monoclinic PbSbO2I in C2/m was studied in vdW-DF-cx, where its cell volume (20 atoms) equals 427.0 Å³.